First-principles data

GGA-PBEsol run on Pb₅Se₇Sn₂ (No. 71), Immm chemical order, 43% hetero-pairs finished: E_form = -0.51 eV atom⁻¹
r²SCAN+rVV10 run on As₃La₆P₂S (No. 12) finished: CIELAB lightness L* = 62, CIE a* = 3, b* value = 1, CIELAB chroma = 3
r²SCAN+rVV10 run on tetragonal Ti₅Se₄(100) on an orthorhombic AlGaN₂(010) [wurtzite (10-10)] substrate finished: closest atomic contact across the interface = 2.03 Å, interface dipole barrier = -1.16 eV
r2SCAN meta-GGA run on PrCoSi (P4/nmm) finished: largest sphere-integrated spin magnetic moment (4f moments omitted) = 0.85 Bohr magnetons
r2SCAN meta-GGA run on Hg2OCl (C2/c), at 300 K finished: wavenumber below which modes carry 50% of the heat in a polycrystal with 100 nm grains = 30 cm⁻¹, wavenumber below which modes carry 90% of the heat in a polycrystal with 100 nm grains = 133 cm⁻¹
r2SCAN meta-GGA run on VIr/F-terminated diamond(110) interface finished: interfacial energy per unit area (γ_int) = -1.86 J/m2
r²SCAN+rVV10 run on C14H13BrN2PdS (P-1) finished: calculated E_gap = 1.60 eV
r²SCAN+U run on MgMnV(PO4)2F2 (P-1) finished: antiferromagnetic ordering temperature = 33 K, mean-field ordering temperature = 63 K, paramagnetic Curie–Weiss temperature = 13 K